LiPd2Pt [P4/mmm] / PBEsol / elastic stiffness c13 147.6 GPa / elastic stiffness c33 232.6 GPa / elastic stiffness c44 97.80 GPa / direction-averaged Drude plasma frequency 5.833 eV / ωp (basal plane) 5.541 eV / c-axis Drude plasma frequency 6.377 eV
In2CuLa6 [P-62m] / r2SCAN / heat of formation -0.34 eV atom⁻¹
AuRhBa2Ge [P4/nmm] / r2SCAN / calculated energy gap including spin-orbit interaction 0.00 eV
CrRh2Pt8 [C2/m] / r2SCAN / intraband plasma frequency 4.88 eV / root-mean-square Fermi velocity 3.36 ×10⁵ m/s / ρ0λ product 7.87 ×10⁻¹⁶ Ω m² / lowest plasma frequency ωp 4.54 eV / maximum Drude plasma frequency 5.24 eV / resistivity–mean free path product along the best axis 6.95 ×10⁻¹⁶ Ω m²